cubic Laves phase EuPd₂ was studied in r2SCAN+U, where its Curie temperature (Tc) equals 117 K, its molecular-field ordering temperature equals 145 K, its T_CW equals 145 K and its magnon bandwidth equals 18 meV. Experimentally, it has a Curie temperature of 80 K (approximate).

Within r2SCAN with HSE06 band edges, Mg on Hg's site in Mg2HgS3 (space group Fdd2) is found to have a N_unpaired (q = +1) of 1 and a N_unpaired (q = 0) of 0.00.